First-principles data

Sc10Ge4N3 (space group I4/mmm) by DFT (r2SCAN) => bare Drude plasma energy 2.73 eV, smallest principal value of unscreened ħω_p 1.96 eV, lowest plasmon frequency 15.38 eV, absorptance averaged over the solar spectrum in the opaque limit 53 %, visible light transmission (VLT) through a 10 nm film 37 %, hyperbolic bandwidth 0.00 eV
SrZnSn3 (space group I4mm) by DFT (r2SCAN) => bare Drude plasma energy 6.14 eV, smallest principal value of unscreened ħω_p 2.39 eV, lowest plasmon frequency 12.08 eV, absorptance averaged over the solar spectrum in the opaque limit 36 %, visible light transmission (VLT) through a 10 nm film 18 %, hyperbolic bandwidth 0.62 eV
In6Sr2Ba (space group P6/mmm, #191) by DFT (r2SCAN) => bare Drude plasma energy 3.07 eV, smallest principal value of unscreened ħω_p 2.97 eV, lowest plasmon frequency 10.23 eV, −ε_1/ε_2 at 633 nm 0.39, absorptance averaged over the solar spectrum in the opaque limit 52 %, visible light transmission (VLT) through a 10 nm film 38 %
Zn11MgLa (space group C2/m, #12) by DFT (r2SCAN) => bare Drude plasma energy 5.22 eV, smallest principal value of unscreened ħω_p 4.56 eV, lowest plasmon frequency 12.16 eV, −ε_1/ε_2 at 633 nm 0.48, absorptance averaged over the solar spectrum in the opaque limit 28 %, visible light transmission (VLT) through a 10 nm film 12 %
Cu2MgSr (space group Pmmn, #59) by DFT (r2SCAN) => bare Drude plasma energy 5.30 eV, smallest principal value of unscreened ħω_p 3.29 eV, lowest plasmon frequency 9.31 eV, −ε_1/ε_2 at 633 nm 1.5, absorptance averaged over the solar spectrum in the opaque limit 27 %, visible light transmission (VLT) through a 10 nm film 46 %
A15 Cr3Ge by DFT (r2SCAN) => bare Drude plasma energy 2.73 eV, lowest plasmon frequency 20.43 eV, absorptance averaged over the solar spectrum in the opaque limit 44 %, visible light transmission (VLT) through a 10 nm film 19 %, absorptive part ε_2 of the interband dielectric function averaged from 800 to 2500 nm 34
ZnPt2Sr (space group R-3m, #166) by DFT (r2SCAN) => bare Drude plasma energy 3.51 eV, smallest principal value of unscreened ħω_p 3.18 eV, lowest plasmon frequency 11.69 eV, −ε_1/ε_2 at 633 nm 0.06, absorptance averaged over the solar spectrum in the opaque limit 41 %, visible light transmission (VLT) through a 10 nm film 27 %
Zn3Ru4 (space group I4/mmm, #139) by DFT (r2SCAN) => bare Drude plasma energy 3.79 eV, smallest principal value of unscreened ħω_p 2.31 eV, lowest plasmon frequency 13.52 eV, absorptance averaged over the solar spectrum in the opaque limit 37 %, visible light transmission (VLT) through a 10 nm film 9 %, hyperbolic bandwidth 0.00 eV